Computed values

phonons alone in r2SCAN, at 300 K run on ZrGeSi in Cmcm finished: electron mean free path at 300 K = 15.2 nm, intrinsic (phonon-limited) resistivity ρ at 300 K = 20.50 μΩ cm